Computed values

NH<sub>4</sub>AgWS<sub>4</sub> (#82) by r2SCAN+rVV10 -> crystallographic density D<sub>x</sub> 3.98 g cm⁻³